First-principles data

When MoNi9Sn2 (space group P4/mmm, No. 123) is calculated with r2SCAN, the convex hull distance ΔE_hull is 34 meV atom⁻¹, the E_coh per atom is 4.58 eV/atom, the electronic density of states at the Fermi level N(EF) is 0.79 per eV per atom, the unrenormalised electronic heat capacity coefficient is 22.4 mJ/(mol K²), the density is 9.74 g/cm^3 and the spin-orbit-corrected formation energy per atom is -0.074 eV/atom.